Simulation summary

Cu₂Li₃NaAs₂ in Pm / PET-MAD-S 1.6 (machine-learned potential) / unit cell volume: 136.8 Å³ / number of formula units Z: 1 / volume per atom: 17.10 Å³
Be₂NaF₅ in Cm / r²SCAN+rVV10 / unit cell volume: 175.7 Å³ / number of formula units Z: 2
UKS₃ in Cmcm / r2SCAN / volume of the unit cell: 537.0 Å³ / number of atoms in the cell: 20 / volume per atom: 26.85 Å³
Hf3Tl2GaB3 in P321 / PBEsol / cell volume V (18 atoms): 286.2 Å³
double perovskite barium magnesium tungstate in Fm3̄m / PBE / cell volume (Z = 4): 546.4 Å³ / volume per atom: 13.66 Å³
magnesium niobate (MgNb₂O₆) in P4̄2₁m / PBEsol / conventional cell volume: 206.6 Å³ / number of formula units Z: 2
SnAg₃Te₃ in R3̄ / r2SCAN / conventional cell volume (hexagonal axes, 42 atoms): 1392 Å³
Zn₂MgTe₃ in I4̄m2 / r2SCAN / volume of the unit cell (Z = 2): 363.1 Å³ / volume per atom: 30.26 Å³
Ga₈Pd₃U₃ in C2/m / r2SCAN / unit cell volume: 519.1 Å³ / number of formula units Z: 2
YHf2N3 in P63/mmc / r2SCAN / volume of the conventional unit cell (Z = 2): 151.4 Å³ / volume per atom: 12.62 Å³
Al₄Ni₂PtIr in C2/m / PET-OMat-S (machine-learned potential) / volume of the unit cell (16 atoms): 212.5 Å³ / volume per atom: 13.28 Å³
Tl₈B₂Se₆BrCl in Amm2 / r2SCAN / unit cell volume: 1121 Å³ / number of atoms in the cell: 36
Ru₅Lu₂B₄ in Fmmm / r2SCAN / volume of the unit cell (Z = 4): 587.4 Å³
Zn₅S₄Se in R3m / PET-MAD-S 1.6 (machine-learned potential) / unit cell volume (hexagonal axes): 605.8 Å³ / number of formula units Z: 3 / volume per atom: 20.19 Å³
Sn₂Hg₃Cs₂S₈ in P1̄ / r²SCAN+rVV10 / volume of the conventional unit cell (15 atoms): 435.3 Å³
TiHf₃C₄ in Pm3̄m / PBEsol / unit-cell volume: 93.66 Å³ / number of formula units Z: 1